| Crystal | Space group | Theory | Result |
|---|---|---|---|
| germanium(IV) oxide (GeO$_2$) | C2/m, no. 12 | optPBE-vdW | unit cell volume (Z = 6) 184.3 Å³; volume per atom 10.24 Å³ |
| SrRuTeO6 | P-31c | DFT-PBEsol | cell volume V (18 atoms) 254.2 Å³; volume per atom 14.12 Å³ |